DFT results

Compound	Space group	Functional	Permittivity at 633 nm (ε1)	Permittivity at 633 nm (ε2)
purple plague (AuAl2)	Fm-3m	r²SCAN	-5.5	2.1
YZn3Al	I4mm	r²SCAN	1.3	15
MgRuSb	Pnma	r²SCAN	5.5	15
Sc4AgZn3	R-3m	r²SCAN	0.69	14
ZrRh2Zn	P4/mmm	r²SCAN	1.8	22
SrAgAu2Zn	I-4m2	r²SCAN	-12	8.7
Y6PtAs2S3	C2/m	r²SCAN	0.96	5.0
La2TaPt4Ge3	P-4m2	r²SCAN	8.3	16